{"compound": "Cs8In2O7", "space_group": "P21/c", "method": "r2SCAN, harmonic", "ratio of the lowest phonon gap's upper edge to its lower (1 if there is no gap) by r2SCAN": 1.12, "zero-point energy by r2SCAN [meV per atom]": 30.7, "vibrational entropy at 298 K by r2SCAN [J/(mol K)]": 694}
{"compound": "trigonal Bi2Mg2Yb", "space_group": "P-3m1, #164", "method": "r2SCAN+rVV10", "energy above hull [meV/atom]": 0.0, "cohesive energy [eV/atom]": 2.84, "states at Fermi level [per eV per atom]": 0.09, "unenhanced Sommerfeld coefficient [mJ/(mol K²)]": 1.05, "density [g/cm³]": 7.27, "formation energy with spin-orbit coupling [eV/atom]": -0.604}
{"compound": "ScTiB4", "space_group": "P6/mmm", "method": "r²SCAN", "energy above hull [meV/atom]": 2, "cohesive energy [eV/atom]": 6.59, "states at Fermi level [per eV per atom]": 0.24, "unenhanced Sommerfeld coefficient [mJ/(mol K²)]": 3.42, "density [g/cm³]": 4.07}
{"compound": "monoclinic Ag3AuBa3", "space_group": "C2/m, #12", "method": "r²SCAN", "energy above hull [meV/atom]": 26, "cohesive energy [eV/atom]": 2.99, "states at Fermi level [per eV per atom]": 0.65, "unenhanced Sommerfeld coefficient [mJ/(mol K²)]": 10.71, "density [g/cm³]": 6.64, "formation energy with spin-orbit coupling [eV/atom]": -0.398}
{"compound": "rhombohedral Pd2PtTe6", "space_group": "R-3, #148", "method": "PBEsol", "mean linear thermal expansion coefficient at 300 K [10⁻⁶/K]": 10.98, "mean Grüneisen parameter at 300 K": 1.284, "heat capacity at constant pressure at 300 K [J/(mol K)]": 223.38, "entropy at 298.15 K [J/(mol K)]": 371.79}
{"compound": "WMo2Al", "space_group": "P42/mmc", "method": "PBEsol+DMFT", "electronic heat capacity coefficient γ [mJ/(mol K²)]": 4.340}
{"compound": "Au2Ga", "method": "r²SCAN", "volume change on forming from the elements [%]": -4.95, "heat of formation [kJ/mol]": -39.6, "energy above competing phases [kJ/mol]": 2.64, "Young's modulus [GPa]": 87.0, "bulk modulus [GPa]": 122, "shear modulus [GPa]": 32}
{"compound": "tetragonal Mo4NiV5", "space_group": "P4/mmm, #123", "method": "r²SCAN", "energy above hull [meV/atom]": 47, "cohesive energy [eV/atom]": 5.16, "states at Fermi level [per eV per atom]": 0.73, "unenhanced Sommerfeld coefficient [mJ/(mol K²)]": 17.3, "density [g/cm³]": 8.33}